Computed values

compound  symmetry  case  theory  remark  result
orthorhombic W3Sc2O12  -  Sc_i center  hybrid DFT (HSE06)  further charges may be stable  ε(+3/+2) − Ev 3.44 eV; Ec − ε(+3/+2) 2.31 eV; ε(+2/+1) − Ev 4.58 eV; Ec − ε(+2/+1) 1.17 eV
Pd3ZrSc2  #123  -  DFT (r2SCAN)  -  ρ0λ along c 10.63 10⁻¹⁶ Ω m²
tetragonal Er2Ge2O7  -  -  DFT (r2SCAN)  -  enthalpy of formation -2.89 eV atom⁻¹
CrB-type GaSc  -  -  DFT (r2SCAN)  -  average QTAIM charge of Sc 1.50 e; average QTAIM charge of Ga -1.50 e
GaInSr2O5  #36  hole carriers  r2SCAN with spin–orbit coupling  -  Seebeck coefficient (1e+18 cm⁻³ doping, 900 K) 823 μV/K; Seebeck coefficient (1e+19 cm⁻³ doping, 900 K) 625 μV/K; Seebeck coefficient (1e+20 cm⁻³ doping, 900 K) 426 μV/K; Seebeck coefficient (1e+21 cm⁻³ doping, 900 K) 229 μV/K
GaPdSc2  #51  -  DFT (r2SCAN)  -  mean Bader atomic volume of scandium 11.6 Å³; mean Bader atomic volume of palladium 26.0 Å³; mean Bader atomic volume of gallium 24.1 Å³
Ba5Ta4O15  P-3m1  -  optB88-vdW  -  calculated minimum direct band gap 3.11 eV
Ag3Ca2F7  #36  -  DFT (r2SCAN)  -  average QTAIM charge of Ag 0.75 e; average QTAIM charge of Ca 1.68 e; average QTAIM charge of F -0.80 e
V2TiC3  #12  -  DFT (r2SCAN)  -  Ti 3d projected DOS at the Fermi level (states/eV per Ti atom) 0.33; V 3d projected DOS at the Fermi level (states/eV per V atom) 0.95; C 2p projected DOS at the Fermi level (states/eV per C atom) 0.15
Sn2AlBa  #63  -  DFT (r2SCAN)  -  crystallographic density Dx 5.46 g/cm3
Bi2Y3I2  #166  -  r2SCAN+D4  -  energy barrier for interlayer sliding 0.93 meV/Å^2; barrier height for layer gliding (at the higher-barrier gap where there are two) 0.93 meV/Å^2
ordered Sr0.5Ca0.5RuO3  #26  -  DFT (r2SCAN)  -  plasma frequency 2.57 eV; rms Fermi velocity ⟨v_F²⟩^(1/2) 3.23 ×10⁵ m/s; ρλ 25.7 ×10⁻¹⁶ Ω m²; lowest Drude plasma frequency 2.46 eV; max. plasma freq. 2.68 eV; electrical resistivity times electron mean free path (ρ·λ) for transport along the best axis 24.0 ×10⁻¹⁶ Ω m²